Calculated properties

When AgBiS$_2$ [#227] is calculated with r2SCAN+D4, the total magnetic moment per formula unit is 0.00 μB.

When LaTiTaNbO8 [P2] is calculated with PBEsol (remark: another spin order may be lower), the total magnetic moment per formula unit is 1.00 μB.